DFT results

Calculations on SnSbBS4 (P2_1, no. 4) with r²SCAN+rVV10 and r²SCAN yield a single-crystal elastic constant C11 of 33.9 GPa, a single-crystal elastic constant C12 of 2.1 GPa, a single-crystal elastic constant C13 of 9.7 GPa, a single-crystal elastic constant C22 of 113 GPa, a single-crystal elastic constant C23 of 0.8 GPa and a single-crystal elastic constant C33 of 35.0 GPa. Calculations on YAlAs2 (Amm2, no. 38) with r²SCAN+rVV10 yield a total magnetic moment per atom of 0.0 μ_B/atom. Calculations on amorphous silicon (2.332 g/cc) with r²SCAN+rVV10 (remark: a learned potential made the glass) yield a minimum thermal conductivity at 300 K (Cahill-Pohl model) of 1.1 W/(m K), a Cahill minimum lattice thermal conductivity κ_min at high temperature of 1.3 W/(m K), a v_L of 8.02 km s⁻¹ and a S-wave velocity of 4.62 km s⁻¹. Calculations on Sr3CaMn2O5S2 (I-4m2, no. 119) with r2SCAN meta-GGA yield a K/G of 2.77, a longitudinal sound velocity v_L of 5.68 km s⁻¹, a speed of sound (transverse waves) of 2.80 km s⁻¹, a mean sound speed of 3.15 km s⁻¹, a Debye temperature of 368 K and a minimum lattice thermal conductivity of 0.97 W/(m K). With HSE06 hybrid DFT, we obtain for NaNdSeS (R3m) (remark: 4f levels left out) a computed lowest direct bandgap of 3.45 eV. With r²SCAN+rVV10 shifted to the HSE06 gap, we obtain for CsBa2YBr8 (P2/m, no. 10) a long-wavelength index of refraction of 1.79, an ε_inf of 3.20, a n at 589 nm of 1.82, a Δn(λ → ∞) of 0.032, a birefringence at 589 nm of 0.033 and an Abbe coefficient of 32. Calculations on Cs3Hg2Cl7 (I4/mmm, no. 139) with r²SCAN+rVV10 yield an effective mass of electrons of 0.45 m₀. With r²SCAN+rVV10, we obtain for Ba2CrTiSe6 (P-3m1, no. 164) a phonon cutoff frequency of 275 1/cm. With r²SCAN+rVV10 with HSE06 band edges, we obtain for Cr2O3(10-11) on YN(100) a valence band offset of Cr2O3 with respect to YN of -1.13 eV and a conduction band offset of Cr2O3 with respect to YN of 2.35 eV. Calculations on Rb7N12Se (R-3, no. 148) with r2SCAN meta-GGA yield a mean Rb Bader volume of 26.8 Å3, a mean N Bader volume of 17.0 Å3 and a mean Se Bader volume of 44.2 Å3. With r2SCAN meta-GGA, we obtain for Ti20C16N3 (P4/m, no. 83) (ISPIN = 1) a ρ of 4.93 g/cm3, an E_coh per atom of 7.05 eV atom⁻¹ and a DOS at E_F of 0.209 per eV per atom. With r²SCAN with spin–orbit coupling, we obtain for CdZn3O4 (P3m1) (remark: The undoped crystal's own electrons and holes change the coefficient by 10 μV/K or more up to 10¹⁸ per cm³ at 600 K and up to 10¹⁹ at 900 K, and the second set's often at heavier doping and lower temperature too. Those values, of which some even have their sign reversed, hang on the gap, and on giving electrons and holes the same relaxation time. r2SCAN usually makes a gap too narrow. HSE06 gives these bands a gap of 1.70 eV) a Seebeck coefficient at zero doping and 600 K with 1/τ(E) ∝ DOS(E) of -434 μV/K and a Seebeck coefficient at zero doping and 900 K with 1/τ(E) ∝ DOS(E) of -277 μV/K.